compound	space group	functional	result
monoclinic Na8Tl2ClF7Br2	Pm, no. 6	DFT (PBEsol)	cell volume V (Z = 1) 353.4 Å³
monoclinic LuBi3O6	Cm, no. 8	r²SCAN+U	unit cell volume 654.0 Å³; number of formula units Z 4
monoclinic OsFeP4	P2/m, no. 10	r2SCAN meta-GGA	unit cell volume (Z = 1) 82.66 Å³
trigonal Gd2HfN3	P-3m1, no. 164	r2SCAN meta-GGA	conventional cell volume (Z = 1) 83.04 Å³